According to r2SCAN, trigonal ordered Ba0.25Sr0.75Mg2 (P3m1) has a permittivity at 633 nm (ε1) of -12 and a permittivity at 633 nm (ε2) of 6.9.